DFT results

Formula; Space group; Method; C44 [GPa]; C55 [GPa]; C66 [GPa]; C15 [GPa]; C25 [GPa]; C35 [GPa]
Ag2GeF8; C2/m; r2SCAN+rVV10; 3.7; 5.6; 6.5; -5.9; -4.1; -12.4